Computed values

compound & space group & system & functional & remark & result \\
\hline
AgYPo2 & No. 166 & - & LDA (VWN) & - & harmonic mean of the directional hole effective masses 0.151 m_0 \\
Al2TeO6 & No. 162 & +3% biaxial strain in (11-20), no Poisson relaxation & DFT-r2SCAN & - & harmonic mean of the directional hole effective masses 0.892 m_0; E(ε) − E(0) 28.35 meV per atom; average in-plane stress (σ_xx + σ_yy)/2 (tensile > 0) 15.75 GPa \\
SrMg3SnN4 & No. 8 & - & DFT-r2SCAN & doubtful & harmonic mean of the directional hole effective masses 1.193 m_0 \\
Ba2AuO2F & No. 166 & - & TASK & doubtful & harmonic mean of the directional hole effective masses 4.744 m_0 \\